Calculated properties

Calculations on the (011) surface of Mg5CrRh6 [Immm] (ending in half a plane of Mg over Rh, Mg and Rh) with r²SCAN yield a Δz of surface Mg (positive away from the slab center) of -0.05 Å. With r2SCAN+U, we obtain for LaVO3 [No. 14] an average La Bader charge of 2.13 e, an average V Bader charge of 1.93 e and an average O Bader charge of -1.35 e. With r2SCAN with HSE06 band edges, we obtain for an interstitial hydrogen atom (H(i)) in BeCN2 [No. 119] an E(0/−1) - E_VBM of 2.42 eV and an E_CBM - E(0/−1) of 2.59 eV. Calculations on Y5CoAg4 [P4/mmm] with r²SCAN yield a logarithmic volume derivative of the magnetic moment of 0.90 and a B of 71.8 GPa. With revPBE+D3, we obtain for CuAl2-type Zr2Ni a spin contribution to the Ni magnetic moment of 0.00 μB. Calculations on MgSc2Ru [No. 123] with HSE yield a lowest zone-center optical phonon frequency (negative if imaginary) of 144.4 cm^-1. With PET-OMat-S (machine-learned potential), we obtain for Pd4AuZn5 [No. 123] a C44 of 58.12 GPa, a ν_VRH of 0.368, a polycrystalline P-wave velocity of 4.126 km/s, a transverse elastic wave velocity in the polycrystal of 1.886 km/s and a Debye temperature (elastic) of 257.6 K. With HSE, we obtain for MgRuCuSn [No. 216] a volume per atom of 16 Å³/atom. Calculations on SrNiGaGe2 [No. 119] with r²SCAN yield a (V_xx − V_yy)/V_zz at the Ga site of 0.00, a modulus of the gallium nuclear quadrupole coupling e²Qq/h of 14.5 MHz, a highest nuclear quadrupole resonance frequency of gallium of 7.26 MHz, a principal component of the electric field gradient at the germanium site of -8.27 ×10²¹ V/m², a (V_xx − V_yy)/V_zz at the Ge site of 0.78 and a modulus of the germanium nuclear quadrupole coupling e²Qq/h of 39.2 MHz. Calculations on Ti5Mg2 [No. 12] (under uniaxial strain of +0.75% in the [010] direction) with r²SCAN yield a unit cell dimension a of 9.553 Å, a cell length b of 4.123 Å, a lattice parameter c of 6.524 Å, a mass density of 3.762 g cm⁻³, an avg. NN distance r_NN of 2.880 Å and a shortest Mg nearest-neighbour distance of 2.884 Å. With r2SCAN+rVV10, we obtain for Pb6CuTi5O17 [No. 99] a mass density of 7.88 g cm⁻³, an energy relative to competing phases of 35 meV/atom and a cohesion energy of 5.65 eV/atom. Calculations on Cu3CdTi4O12 [Im-3] with r²SCAN yield a Cu–O nearest-neighbor distance of 1.95 Å, a Ti–O nearest-neighbor distance of 1.96 Å and a Cd–O nearest-neighbor distance of 2.61 Å. Calculations on Ca3Ac2PuN6 [No. 12] with r²SCAN yield a DOS effective mass m_d* of the conduction band of 6.6 m_e, a conduction band effective density of states N_c at room temperature of 4.2e+20 cm^-3, an energy separation to the next conduction band of the same spin of 0.07 eV, an effective mass (holes) of 4.4 m_e, a density of states effective mass of holes of 5.3 m_e and an effective valence band density of states (300 K) of 3e+20 cm^-3. With r2SCAN+rVV10, we obtain for AcPuSe2 [No. 166] a Pu magnetic moment of 5.21 μB and a Se magnetic moment of -0.03 μB. With r2SCAN+rVV10, we obtain for K2ZrI4Cl2 [C2/m] an effective mass of electrons along the crystallographic b axis of 0.80 m_e and an electron effective mass along c of 1.1 m_e. Calculations on La4Ge5Si2 [No. 10] with r²SCAN yield a density of states at the Fermi energy of 0.40 per eV per atom. Calculations on Mg2GaO4 [No. 139] with r²SCAN yield a density of states within about 0.2 eV of the Fermi energy of 0.674 states/eV per atom. Calculations on Hf3Fe3Ga2Si [No. 189] (double counting: fixed, bands: pbesol, kelvin: 600) with PBEsol+DMFT at 600 K with a fixed double counting, paramagnetic yield an E_g (DMFT, paramagnetic) of 0.0 eV, a m*/m_band (DMFT) of 1.91, an electronic specific heat coefficient γ per formula unit from dynamical mean-field theory of 31.0 mJ/(mol K²), a largest long-lived local moment along one axis in paramagnetic DMFT of 0.70 μB and a largest DMFT instantaneous on-site magnetic moment (z component) of 1.89 μB. With r2SCAN+rVV10, we obtain for Sr2Pd3InSb4 [No. 115] a formation energy per atom of -0.7 eV/atom. Calculations on Ir2CrSi [No. 139] with r²SCAN yield a formation energy per atom of -0.5 eV/atom. With r2SCAN with spin–orbit coupling, we obtain for K2TeClF5 [No. 14] a valence-band spin-splitting energy of 0.00 meV, a valence-band spin-splitting constant of 0.00 eV Å, a CB spin splitting of 0.00 meV and a CB spin-splitting coefficient α of 0.00 eV Å. With HSE06 with spin–orbit coupling, we obtain for electron transport in CuZn2AlTe4 [No. 121] a thermopower at 900 K for a doping level of 1e+18 cm⁻³ of -573 uV/K, a thermopower at 900 K for a doping level of 1e+19 cm⁻³ of -387 uV/K, a thermopower at 900 K for a doping level of 1e+20 cm⁻³ of -243 uV/K and a thermopower at 900 K for a doping level of 1e+21 cm⁻³ of -131 uV/K. With r2SCAN with independent particles and HSE06's gap, at long wavelengths, we obtain for MgZnAl2Sb2Te2 [No. 4] (gap: HSE06, wavelength: 633, thickness: 500) a n(0) (IPA) of 2.83 and a zero-frequency birefringence at the independent-particle level of 0.011. With r²SCAN, we obtain for CaCoAgGe [No. 129] a formation energy per atom of -0.3 eV/atom.